Calculated properties

Q: What does r2SCAN+rVV10 give for K₂GeP₂ (space group Ibam, orthorhombic)?
A: The unit cell volume is 557.0 Å³ and the number of formula units Z is 4.

Q: What does AM05 give for Pt₄GeSi₃ (space group Cmc2₁, orthorhombic)?
A: The unit cell volume is 484.0 Å³ and the number of formula units Z is 4.